* Cu₃Sn in which zinc replaces 1 of 10 tin atoms: DFT-r2SCAN volume change on forming from the elements -8.74 %, heat of formation -0.00517 eV/atom, energy above competing phases 0.024 eV/atom
* AuAl2: DFT-r2SCAN volume change on forming from the elements 9.94 %, heat of formation -139.92 kJ/mol, energy above competing phases -61.83 kJ/mol
* Au₇In₃ in which palladium replaces 13 of 42 gold atoms: DFT-r2SCAN volume change on forming from the elements -7.02 %, heat of formation -0.315 eV/atom, energy above competing phases -0.015 eV/atom
* Au₄Al with Pt substituted for 6 of the 16 Au atoms and In for 1 of the 4 Al atoms: DFT-r2SCAN (remark: it fails the test of stability) volume change on forming from the elements -2.67 %, heat of formation -0.324 eV/atom, energy above competing phases 0.12 eV/atom
* PtSn in which iron replaces 5 of 10 platinum atoms: DFT-r2SCAN (remark: it fails the test of stability) volume change on forming from the elements -4.14 %, heat of formation -0.284 eV/atom, energy above competing phases 0.10 eV/atom
* PdSn2: DFT-r2SCAN volume change on forming from the elements -6.52 %, heat of formation -121.5 kJ/mol, energy above competing phases -7.2 kJ/mol
* Au₃In₂ in which silver replaces 5 of 12 gold atoms: DFT-r2SCAN volume change on forming from the elements 1.02 %, heat of formation -0.1946 eV/atom, energy above competing phases 0.0034 eV/atom
* PdSn₂ in which lead replaces 6 of 16 tin atoms: DFT-r2SCAN volume change on forming from the elements -5.77 %, heat of formation -0.346 eV/atom, energy above competing phases 0.046 eV/atom
* Cu₃Sn in which gallium replaces 4 of 10 tin atoms: DFT-r2SCAN volume change on forming from the elements -9.17 %, heat of formation -0.0389 eV/atom, energy above competing phases 0.015 eV/atom
* Au3In: DFT-r2SCAN volume change on forming from the elements -6.77 %, heat of formation -54.32 kJ/mol, energy above competing phases 0.60 kJ/mol
* Ni3Sn4 with In on 2 of 12 Sn sites: DFT-r2SCAN volume change on forming from the elements -12.0 %, heat of formation -0.235 eV/atom, energy above competing phases 0.0079 eV/atom
* NiIn in which lead replaces 4 of 12 indium atoms: DFT-r2SCAN volume change on forming from the elements -9.04 %, heat of formation -0.127 eV/atom, energy above competing phases 0.021 eV/atom
* Ni₃Ga₇ with Pd substituted for 1 of the 6 Ni atoms and In for 4 of the 14 Ga atoms: DFT-r2SCAN (remark: it fails the test of stability) volume change on forming from the elements -10.62 %, heat of formation -0.2763 eV/atom, energy above competing phases 0.0681 eV/atom
* PdGa in which aluminum replaces 5 of 12 gallium atoms: DFT-r2SCAN volume change on forming from the elements -11.0 %, heat of formation -0.775 eV/atom, energy above competing phases 0.0013 eV/atom
* PdSn2 with Sb on 3 of 16 Sn sites: DFT-r2SCAN volume change on forming from the elements -7.21 %, heat of formation -0.3716 eV/atom, energy above competing phases 0.0346 eV/atom
* Pt₃In₂ with Au substituted for 4 of the 12 Pt atoms and Zn for 3 of the 8 In atoms: DFT-r2SCAN volume change on forming from the elements 1.50 %, heat of formation -0.451 eV/atom, energy above competing phases 0.035 eV/atom